First-principles data

Calculations on B2 Ga2 Mn5 in No. 64 with r²SCAN yield a unit cell volume of 413.6 Å³, a number of atoms in the cell of 36 and a volume per atom of 11.49 Å³. With EAM (force field), we obtain for Cu1 Mg1 Zr4 in No. 123 a unit cell volume of 122.7 Å³ and a number of atoms in the cell of 6. With HSE06, we obtain for Cs2MgPbS4 in I-42m a unit cell volume of 498.1 Å³ and a number of formula units Z of 2. With PBEsol, we obtain for Au1 Cu2 La3 Pt6 in No. 12 a unit cell volume of 436.4 Å³ and a number of formula units Z of 2. Calculations on Se3 Th1 Tl2 in No. 12 with r2SCAN+rVV10 yield a unit cell volume (24 atoms) of 754.8 Å³. Calculations on NaLaTiO4 in P4/nmm with HSE06 yield a unit cell volume (14 atoms) of 184.2 Å³ and a volume per atom of 13.16 Å³. Calculations on silicon carbide in No. 44 with GFN1-xTB (tight binding) yield a unit cell volume of 199.4 Å³ and a number of formula units Z of 8. With r²SCAN, we obtain for cubic potassium hexachlorostannate in No. 225 a unit cell volume of 1001 Å³ and a number of formula units Z of 4. Calculations on Ge1 O8 Pb2 Si1 in No. 6 with MACE-MPA-0 (machine-learned potential) yield a unit cell volume of 140.0 Å³ and a number of atoms in the cell of 12. Calculations on Cl8 Co12 Hg2 O41 Si16 in No. 8 with r2SCAN+U+rVV10 yield a unit cell volume (Z = 2) of 2144 Å³ and a volume per atom of 13.57 Å³. With rMS-RPBEl, we obtain for Cd3 Tm1 in No. 221 a unit cell volume of 97.34 Å³ and a number of formula units Z of 1. Calculations on ordered TiTe2.5Se0.5 in No. 6 with HSE06+D3(BJ) yield a unit cell volume (8 atoms) of 189.1 Å³. With rVV10, we obtain for Bi1 Ge1 S4 Sb1 in No. 160 a unit cell volume (hexagonal axes) of 521.9 Å³ and a number of atoms in the cell of 21. With MACE-MPA-0 (machine-learned potential), we obtain for Mo2 Pt1 in No. 155 a unit cell volume (hexagonal axes) of 274.7 Å³ and a number of formula units Z of 6. Calculations on SiSeF8 in I-4 with r2SCAN+rVV10 yield a unit cell volume (Z = 8) of 1211 Å³ and a volume per atom of 15.14 Å³. With PBE, we obtain for KInSe2 in I-42d a unit cell volume of 551.4 Å³ and a number of formula units Z of 4.